Calculated properties

According to r²SCAN, tetragonal Cl2F4PtRb2 (space group I4/mmm) has an E_coh with spin-orbit coupling of 3.49 eV/atom.